formula & space group & system & functional & remark & result \\
\hline
BaFe$_2$(P$_2$O$_7$)$_2$ & C2/c & absolute temperature 600 K & r2SCAN+U & - & a-axis κ$_{ph}$ within one 100 nm crystallite 1.3 W/m·K; b-axis κ$_{ph}$ within one 100 nm crystallite 0.92 W/m·K; c-axis lattice thermal conductivity of a single 100 nm grain 1.2 W/m·K \\
FeSi-type OsSi & P2$_1$3 & (100) surface, terminated by Os over Si, from the bulk band edges & HSE06 hybrid DFT & - & surface ionization energy 4.9 eV \\
BaLaZnRuO$_6$ & P1 & - & r2SCAN meta-GGA & - & Θ$_{CW}$ -125 K \\
Pd5PtBi2 & Pbam & - & r2SCAN meta-GGA & - & plasma energy ħω_p 3.76 eV; rms Fermi velocity ⟨v_F²⟩^(1/2) 3.05 ×10⁵ m/s; electrical resistivity times electron MFP 13.2 ×10⁻¹⁶ Ω m²; minimum unscreened plasma frequency 3.72 eV; highest plasma frequency ω$_p$ in any direction 3.82 eV; figure of merit ρλ along the optimal transport axis 12.5 ×10⁻¹⁶ Ω m² \\
SrMg2Zn3 & Cmcm & - & r2SCAN meta-GGA & - & hyperbolic bandwidth 0.00 eV; absorptive part ε$_2$ of the interband dielectric function averaged from 800 to 2500 nm 48 \\
Zr4TiIn3 & I4/mmm & - & r2SCAN meta-GGA & - & shortest In–In distance 3.10 Å; first-neighbor distance r(Zr–In) 3.10 Å; first-neighbor distance r(Zr–Ti) 3.10 Å \\
LaCu$_3$AlTc$_3$O$_{12}$ & R$\bar{3}$ & - & r2SCAN+U & - & E$_f$ -2.0 eV/atom \\
La$_2$TeS$_2$ & Immm & - & r2SCAN + SOC & - & spin splitting ΔE$_{VB}$ 0.00 meV; VB spin-splitting coefficient α 0.00 eV Å; conduction-band spin splitting Δ$_c$ 0.00 meV; linear spin-splitting coefficient of the conduction band 0.00 eV Å \\
NdVGe$_3$ & P6$_3$/mmc & - & r2SCAN meta-GGA & - & electric field gradient (EFG) V$_{zz}$ at vanadium nuclei -0.92 ×10²¹ V/m²; asymmetry parameter of the electric field gradient at V 0.00; abs(C$_Q$) for V 1.16 MHz; highest-frequency V NQR line 0.249 MHz; electric field gradient (EFG) V$_{zz}$ at germanium nuclei 2.74 ×10²¹ V/m²; asymmetry parameter of the electric field gradient at Ge 0.39 \\
MnCuGa & P$\bar{6}$m2 & (11$\bar{2}$0) surface, 8.1 Å thick layer & PBEsol+DMFT & - & long-time d-shell moment in the paramagnet (maximum over sites) 3.529 μB; highest instantaneous on-site magnetic moment of the d electrons 3.673 μB \\
ordered In$_{0.5}$Ga$_{1.5}$O$_3$ & Cm & absolute temperature 600 K & r2SCAN meta-GGA & - & median MFP of heat-carrying phonons 4.2 nm; median speed of heat-carrying phonons 2.7 km s⁻¹; median lifetime of the phonons responsible for heat conduction 1.8 ps \\
C$_{17}$H$_{12}$ClNO & P$\bar{1}$ & - & r2SCAN+rVV10 & - & conduction-band density-of-states effective mass 8.7 mₑ; effective density of states in the conduction band at 300 K 6.4e+20 per cm³; energy separation to the next conduction band 0.13 eV; hole effective mass m$_h$* 12 mₑ; hole DOS effective mass 8.1 mₑ; effective density of states in the valence band at 300 K 5.8e+20 per cm³ \\
Y$_6$Rh$_2$Ge & Immm & - & r2SCAN meta-GGA & - & colour parameter L* 77; CIELAB a* -1; CIE 1976 b* coordinate 2; CIELAB chroma C* 3 \\
YScSe$_3$ & Imm2 & - & r2SCAN+rVV10 & - & electron effective mass along a 0.26 mₑ; conduction-band effective mass along c 0.55 mₑ; effective electron mass in the b direction 1.8 mₑ \\
ordered Hg$_{0.5}$Cd$_{0.5}$I$_2$ & P$\bar{4}$m2 & - & r2SCAN meta-GGA & - & E$_f$ -0.5 eV/atom \\
Mo$_5$Nb$_3$ & P4/mmm & - & PET-OMAD-S (machine-learned potential) & - & bulk modulus 218 GPa \\
AgRuTeO6 & P-31c & - & r2SCAN meta-GGA & without LO-TO splitting & maximum zone-center phonon frequency (no LO-TO splitting) 653 cm-1 \\
sodium (100) [Im$\bar{3}$m]/barium stannate (100) [Pm$\bar{3}$m] junction & - & - & r2SCAN+rVV10 & this method failed a lab check: work of separation & work of interfacial separation 1.97 J/m2 \\
ScZrCu & Fmmm & - & r2SCAN meta-GGA & - & stiffness coefficient c$_{11}$ 152 GPa; stiffness coefficient c$_{12}$ 61.9 GPa; stiffness coefficient c$_{13}$ 64.6 GPa; stiffness coefficient c$_{22}$ 155 GPa; stiffness coefficient c$_{23}$ 61.7 GPa; stiffness coefficient c$_{33}$ 156 GPa \\
ZnGa$_8$Al$_5$ & I$\bar{4}$ & - & r2SCAN meta-GGA & - & interband imaginary permittivity ε″ at 3 eV 13; interband imaginary permittivity ε″ at 5 eV 2.3 \\
PbLaAgSe3 & No. 11 & cell parameters taken from BaLaAgSe3 & GGA-PBEsol & - & median photon energy of the optical transitions 3.385 eV \\
EuAuIn4 & Cmcm & - & r2SCAN meta-GGA & - & optical reflectivity R at 450 nm 66 %; optical reflectivity R at 550 nm 68 %; optical reflectivity R at 633 nm 69 %; optical reflectivity R at 650 nm 70 % \\
Ti$_8$CN$_4$ & R$\bar{3}$m & - & r2SCAN meta-GGA & - & resistivity × MFP, worst axis 17.3 ×10⁻¹⁶ Ω m² \\
Sc$_4$Mg$_3$Fe & P4/mmm & - & r2SCAN meta-GGA & - & average local spin moment of iron inside atom-centered spheres 2.28 μB \\
CaMgBiI & R$\bar{3}$m & - & r2SCAN + SOC & - & spin splitting ΔE$_{VB}$ 0.00 meV; VB spin-splitting coefficient α 0.00 eV Å; conduction-band spin splitting Δ$_c$ 0.00 meV; linear spin-splitting coefficient of the conduction band 0.00 eV Å \\
BaZn & Pm-3m & - & r2SCAN meta-GGA & - & average linear thermal expansivity at T = 300 K 22.0 ppm/°C; fully quasi-harmonic thermal expansion coefficient at 300 K 24.0 ppm/°C; electronic part of the thermal expansion 0.2 ppm/°C; average Gruneisen parameter at 300 K 1.18; (∂P/∂T)_V at 300 K 1.4 MPa/K; ΔV$_{ZP}$/V$_{static}$ 0.35 % of volume \\
tetragonal double perovskite Sr$_2$GaSbO$_6$ & - & - & r2SCAN meta-GGA & - & vibrational free energy F$_{vib}$ at T = 50 K 59 meV/atom; vibrational free energy F$_{vib}$ at T = 100 K 58 meV/atom; vibrational free energy F$_{vib}$ at T = 200 K 47 meV/atom; vibrational free energy F$_{vib}$ at T = 298 K 28 meV/atom; vibrational free energy F$_{vib}$ at T = 600 K -66 meV/atom; vibrational free energy F$_{vib}$ at T = 1000 K -248 meV/atom \\
CuMnFe$_4$O$_8$ & F$\bar{4}$3m & - & r2SCAN+U & - & electron occupation of the 2p subshell per oxygen atom 5.2 \\
Bi$_2$MoO$_6$ & Cmce & holes in the valence band & r2SCAN + SOC & The undoped crystal's own electrons and holes change the coefficient by 10 μV/K or more up to 10¹⁹ per cm³ at 600 K and up to 10²⁰ at 900 K, and the second set's often at heavier doping and lower temperature too. Those values, of which some even have their sign reversed, hang on the gap, and on giving electrons and holes the same relaxation time. r2SCAN usually makes a gap too narrow & S (600 K, doping 1e+18 cm⁻³) -258 uV/K; S (600 K, doping 1e+19 cm⁻³) 255 uV/K; S (600 K, doping 1e+20 cm⁻³) 410 uV/K; S (600 K, doping 1e+21 cm⁻³) 220 uV/K \\
TiPd$_3$In & C2/m & - & r2SCAN meta-GGA & - & electron occupation of the 5p subshell per indium atom 2.2; occupied In 5p band centre relative to E$_F$ -3.43 eV \\
Ba$_2$SrRe$_2$O$_9$ & R$\bar{3}$m & - & HSE06 hybrid DFT & - & calculated energy gap 0.6 eV \\
Ba$_6$Y$_2$PtRu$_3$O$_{18}$ & P3m1 & - & r2SCAN meta-GGA & - & electron occupation of the 5p subshell per barium atom 5.9; barycentre of the filled part of the Ba 5p band referenced to the valence band edge E$_v$ -12.16 eV; electron occupation of the 4d subshell per yttrium atom 1.3; barycentre of the filled part of the Y 4d band referenced to the valence band edge E$_v$ -3.77 eV; electron occupation of the 5d subshell per platinum atom 7.5; barycentre of the filled part of the Pt 5d band referenced to the valence band edge E$_v$ -4.34 eV \\